When Li2TcI6 (C2/m) is calculated with r2SCAN+rVV10, the cell volume is 570.8 Å³, the number of formula units Z is 2 and the volume per atom is 31.71 Å³. We ran r2SCAN on C15 YFe$_2$ and found that its volume of the unit cell is 398.6 Å³ and its number of atoms in the cell is 24. When Mg$_6$Pd$_2$In (Immm) is calculated with r2SCAN, the unit cell volume is 729.4 Å³ and the number of atoms in the cell is 36. When CrB$_2$ (P6$_3$/mmc) is calculated with PBEsol, the unit-cell volume (12 atoms) is 91.98 Å³. We ran PET-OMAD-S (machine-learned potential) on PbZnSe$_2$ (P6$_3$mc) and found that its unit cell volume (Z = 2) is 232.9 Å³. When SrTh$_3$Au$_2$ (P4/mmm) is calculated with r2SCAN, the cell volume V is 173.5 Å³, the number of atoms in the cell is 6 and the volume per atom is 28.91 Å³. When YbRu2Si2 (I4/mmm) is calculated with r2SCAN, the unit cell volume (Z = 2) is 165.3 Å³ and the volume per atom is 16.53 Å³. We ran r2SCAN on Na5CuO4 (C2/m) and found that its conventional cell volume (Z = 2) is 274.3 Å³. When CuAl$_2$AsS$_2$ (I-4m2) is calculated with LDA, the cell volume is 230.9 Å³ and the number of atoms in the cell is 12. When Nb2O2F3 (C2/c) is calculated with r2SCAN, the volume of the conventional unit cell is 360.8 Å³, the number of atoms in the cell is 28 and the volume per atom is 12.89 Å³. We ran r2SCAN on Ca2LaAlN (P4/mmm) and found that its unit cell volume (5 atoms) is 122.4 Å³. When RbNa$_2$H$_3$ (Immm) is calculated with r2SCAN, the cell volume is 220.1 Å³ and the number of atoms in the cell is 12.